Simulation summary

Ir$_4$Zn$_5$Ga [#12]
functional: r2SCAN meta-GGA
Bader partial charge averaged over Ir sites: -0.81 e
Bader partial charge averaged over Zn sites: 0.51 e
Bader partial charge averaged over Ga sites: 0.71 e

Zr4PtGa [P4/mcc]
functional: r2SCAN meta-GGA
Bader partial charge averaged over Zr sites: 0.87 e
Bader partial charge averaged over Pt sites: -1.91 e
Bader partial charge averaged over Ga sites: -1.57 e

K$_2$AgGa$_3$F$_{12}$ [#166]
functional: r2SCAN meta-GGA
Bader partial charge averaged over K sites: 0.93 e
Bader partial charge averaged over Ag sites: 0.81 e
Bader partial charge averaged over Ga sites: 2.21 e
Bader partial charge averaged over F sites: -0.77 e

MoAlP [#107]
functional: r2SCAN meta-GGA
Bader partial charge averaged over Mo sites: -0.54 e
Bader partial charge averaged over Al sites: 1.75 e
Bader partial charge averaged over P sites: -1.20 e

La$_2$Au$_3$Ga [#44]
functional: r2SCAN meta-GGA
Bader partial charge averaged over La sites: 1.63 e
Bader partial charge averaged over Au sites: -1.05 e
Bader partial charge averaged over Ga sites: -0.13 e

Fe$_3$NiIr$_2$ [#65]
functional: r2SCAN meta-GGA
Bader partial charge averaged over Fe sites: 0.65 e
Bader partial charge averaged over Ni sites: -0.17 e
Bader partial charge averaged over Ir sites: -0.89 e

Na2LiMnAs2 [Ibam]
functional: r2SCAN meta-GGA
Bader partial charge averaged over Na sites: 0.82 e
Bader partial charge averaged over Li sites: 0.86 e
Bader partial charge averaged over Mn sites: 0.77 e
Bader partial charge averaged over As sites: -1.63 e

Ba$_3$Sr$_2$InAl$_5$ [#187]
functional: r2SCAN meta-GGA
Bader partial charge averaged over Ba sites: 1.03 e
Bader partial charge averaged over Sr sites: 1.24 e
Bader partial charge averaged over In sites: -1.88 e
Bader partial charge averaged over Al sites: -0.74 e

RbCu$_2$CrS$_4$ [#40]
functional: r2SCAN meta-GGA
Bader partial charge averaged over Rb sites: 0.86 e
Bader partial charge averaged over Cu sites: 0.56 e
Bader partial charge averaged over Cr sites: 1.29 e
Bader partial charge averaged over S sites: -0.82 e

TiV$_2$Cu [#99]
functional: r2SCAN meta-GGA
Bader partial charge averaged over Ti sites: 0.98 e
Bader partial charge averaged over V sites: 0.05 e
Bader partial charge averaged over Cu sites: -1.09 e

Mn2NiCuSb2 [R3m]
functional: r2SCAN meta-GGA
Bader partial charge averaged over Mn sites: 0.82 e
Bader partial charge averaged over Ni sites: -0.58 e
Bader partial charge averaged over Cu sites: -0.43 e
Bader partial charge averaged over Sb sites: -0.32 e

HfNb$_3$Mn$_8$ [#8]
functional: r2SCAN meta-GGA
Bader partial charge averaged over Hf sites: 1.27 e
Bader partial charge averaged over Nb sites: 0.56 e
Bader partial charge averaged over Mn sites: -0.37 e

C$_{12}$H$_{12}$Dy$_2$N$_2$O$_{16}$ [#2]
functional: r²SCAN+rVV10
Bader partial charge averaged over N sites: -1.30 e
Bader partial charge averaged over H sites: 0.28 e
Bader partial charge averaged over Dy sites: 2.34 e
Bader partial charge averaged over C sites: 1.25 e
Bader partial charge averaged over O sites: -1.28 e

La$_4$YSn$_3$ [#140]
functional: r2SCAN meta-GGA
Bader partial charge averaged over La sites: 1.16 e
Bader partial charge averaged over Y sites: 1.09 e
Bader partial charge averaged over Sn sites: -1.91 e

SrAgAuZn [#160]
functional: r2SCAN meta-GGA
Bader partial charge averaged over Sr sites: 1.42 e
Bader partial charge averaged over Ag sites: -0.54 e
Bader partial charge averaged over Au sites: -1.08 e
Bader partial charge averaged over Zn sites: 0.21 e

ZrPd2Zn2 [C2/m]
functional: r2SCAN meta-GGA
Bader partial charge averaged over Zr sites: 1.63 e
Bader partial charge averaged over Pd sites: -0.82 e
Bader partial charge averaged over Zn sites: 0.01 e

RbAgSrI$_4$ [#11]
functional: r²SCAN+rVV10
Bader partial charge averaged over Rb sites: 0.84 e
Bader partial charge averaged over Ag sites: 0.26 e
Bader partial charge averaged over Sr sites: 1.57 e
Bader partial charge averaged over I sites: -0.67 e

DyIr2B2 [Fddd]
functional: r2SCAN meta-GGA
Bader partial charge averaged over Dy sites: 1.78 e
Bader partial charge averaged over Ir sites: -0.98 e
Bader partial charge averaged over B sites: 0.09 e

MnTiSe$_3$ [#12]
functional: r2SCAN meta-GGA
Bader partial charge averaged over Mn sites: 1.20 e
Bader partial charge averaged over Ti sites: 1.74 e
Bader partial charge averaged over Se sites: -0.98 e